sX-LDA predicts that F2 Ra2 Te1 (space group I4/mmm, #139) has a volume of the unit cell (Z = 2) of 272.5 Å³.

PBE+D3(BJ) gives ordered WS0.75Se1.25 (space group P3m1, #156) a volume of the unit cell (12 atoms) of 226.3 Å³.

BEEF-vdW gives Ba3SrNi4Si4 (barium strontium nickel silicide) (space group I4mm, #107) a volume of the unit cell of 633.9 Å³, a number of formula units Z of 2 and a volume per atom of 26.41 Å³.

r²SCAN predicts that Sr2Ga3 (space group Cmcm) has a volume of the unit cell of 557.6 Å³ and a number of atoms in the cell of 20.

PBEsol predicts that LiNi3Cu3Ga (space group Amm2) has a volume of the unit cell (Z = 2) of 180.4 Å³.

MACE-MPA-0 (machine-learned potential) gives the Ti-Al-Co-Cu compound TiAl3Co2Cu4 (space group Amm2, #38) a volume of the unit cell of 250.6 Å³ and a number of formula units Z of 2.

PBE predicts that C1 F1 K1 O3 Pb1 (space group P-6m2, #187) has a volume of the unit cell (Z = 1) of 121.4 Å³.

PBEsol gives Hf3TaPd2Sb6 (hafnium tantalum palladium antimonide) (space group Fmm2, #42) a volume of the unit cell (Z = 4) of 1012 Å³ and a volume per atom of 21.08 Å³.

r²SCAN+rVV10 gives Cu1 S1 Sb1 (space group Pnma, #62) a volume of the unit cell (12 atoms) of 265.4 Å³.

HSE06 predicts that VWCo2Sb2 (space group P-4m2) has a volume of the unit cell (Z = 1) of 100.3 Å³.

PBE gives Cd3 S1 Se2 (space group Cm, #8) a volume of the unit cell of 685.6 Å³ and a number of formula units Z of 4.

PET-MAD-S 1.6 (machine-learned potential) gives Al3 As2 In1 P2 (space group Cmm2, #35) a volume of the unit cell (16 atoms) of 366.9 Å³.